Computed values

## Pt9NiCo2 (#123)
r²SCAN results
3d orbital population per Co atom (occupied states): 7.5
band center ε_3d − E_F of occupied Co states: -2.76 eV
3d orbital population per Ni atom (occupied states): 8.7
band center ε_3d − E_F of occupied Ni states: -1.83 eV
5d orbital population per Pt atom (occupied states): 9.0
band center ε_5d − E_F of occupied Pt states: -3.63 eV

## Ga10Ba3GeO20 (#12)
r²SCAN results
5p orbital population per Ba atom (occupied states): 5.9
Ba 5p-band center vs. VBM (occupied states): -10.11 eV
4s orbital population per Ga atom (occupied states): 0.5
Ga 4s-band center vs. VBM (occupied states): -5.37 eV
4p orbital population per Ga atom (occupied states): 0.8
Ga 4p-band center vs. VBM (occupied states): -3.10 eV

## RbK2Zn2F7 (I4/mmm)
r²SCAN results
2p orbital population per F atom (occupied states): 5.8
F 2p-band center vs. VBM (occupied states): -2.36 eV

## ErRu2Ge2 (I4/mmm)
r²SCAN results
5d orbital population per Er atom (occupied states): 1.9
band center ε_5d − E_F of occupied Er states: -2.74 eV
4d orbital population per Ru atom (occupied states): 7.5
band center ε_4d − E_F of occupied Ru states: -2.27 eV
4s orbital population per Ge atom (occupied states): 1.3
band center ε_4s − E_F of occupied Ge states: -9.39 eV

## CsAs4O6Br (#191)
r2SCAN+rVV10 results
2p orbital population per O atom (occupied states): 4.9
O 2p-band center vs. VBM (occupied states): -3.87 eV
4p orbital population per Br atom (occupied states): 5.6
Br 4p-band center vs. VBM (occupied states): -1.16 eV

## Ru5Ti4Mg (#123)
r²SCAN results
3d orbital population per Ti atom (occupied states): 2.8
band center ε_3d − E_F of occupied Ti states: -2.34 eV
4d orbital population per Ru atom (occupied states): 7.5
band center ε_4d − E_F of occupied Ru states: -2.38 eV

## TiAg3NaS4 (#215)
r²SCAN results
4d orbital population per Ag atom (occupied states): 9.8
Ag 4d-band center vs. VBM (occupied states): -3.66 eV
3d orbital population per Ti atom (occupied states): 2.8
Ti 3d-band center vs. VBM (occupied states): -2.82 eV
3p orbital population per S atom (occupied states): 4.9
S 3p-band center vs. VBM (occupied states): -3.11 eV

## PtRhRuZr (#47)
r²SCAN results
4d orbital population per Zr atom (occupied states): 3.0
band center ε_4d − E_F of occupied Zr states: -2.93 eV
4d orbital population per Ru atom (occupied states): 7.3
band center ε_4d − E_F of occupied Ru states: -2.15 eV
4d orbital population per Rh atom (occupied states): 8.2
band center ε_4d − E_F of occupied Rh states: -2.68 eV

## C18H12N4 (#2)
r2SCAN+rVV10 results
2p orbital population per C atom (occupied states): 2.7
C 2p-band center vs. VBM (occupied states): -5.07 eV
1s orbital population per H atom (occupied states): 0.7
H 1s-band center vs. VBM (occupied states): -5.97 eV
2p orbital population per N atom (occupied states): 3.5
N 2p-band center vs. VBM (occupied states): -3.78 eV

## AgCu2F5 (P21/m)
r2SCAN+U results
4d orbital population per Ag atom (occupied states): 9.9
Ag 4d-band center vs. VBM (occupied states): -0.45 eV
3d orbital population per Cu atom (occupied states): 9.1
Cu 3d-band center vs. VBM (occupied states): -3.41 eV
2p orbital population per F atom (occupied states): 5.7
F 2p-band center vs. VBM (occupied states): -3.65 eV

## ScMg3Co8 (P3m1)
r²SCAN results
3d orbital population per Sc atom (occupied states): 2.1
band center ε_3d − E_F of occupied Sc states: -2.17 eV
3d orbital population per Co atom (occupied states): 7.8
band center ε_3d − E_F of occupied Co states: -2.68 eV

## SnIn3Pt2Sr2 (#8)
r²SCAN results
5d orbital population per Pt atom (occupied states): 9.1
band center ε_5d − E_F of occupied Pt states: -3.31 eV
5s orbital population per In atom (occupied states): 1.3
band center ε_5s − E_F of occupied In states: -5.59 eV
5p orbital population per In atom (occupied states): 2.3
band center ε_5p − E_F of occupied In states: -2.75 eV

## SnCo3La3 (#176)
r²SCAN results
5d orbital population per La atom (occupied states): 2.3
band center ε_5d − E_F of occupied La states: -1.62 eV
4f orbital population per La atom (occupied states): 0.2
band center ε_4f − E_F of occupied La states: -1.27 eV
3d orbital population per Co atom (occupied states): 7.8
band center ε_3d − E_F of occupied Co states: -2.45 eV

## FeRh2Zn (P4/mmm)
r²SCAN results
3d orbital population per Fe atom (occupied states): 6.4
band center ε_3d − E_F of occupied Fe states: -3.64 eV
4d orbital population per Rh atom (occupied states): 8.6
band center ε_4d − E_F of occupied Rh states: -2.40 eV
3d orbital population per Zn atom (occupied states): 10
band center ε_3d − E_F of occupied Zn states: -6.88 eV

## Zr2Sc2SbAs (#107)
r²SCAN results
3d orbital population per Sc atom (occupied states): 1.9
band center ε_3d − E_F of occupied Sc states: -1.74 eV
4d orbital population per Zr atom (occupied states): 3.3
band center ε_4d − E_F of occupied Zr states: -1.75 eV
5s orbital population per Sb atom (occupied states): 1.5
band center ε_5s − E_F of occupied Sb states: -10.23 eV

## VTlFr2F6 (#166)
r2SCAN+U results
2p orbital population per F atom (occupied states): 5.7
F 2p-band center vs. VBM (occupied states): -4.44 eV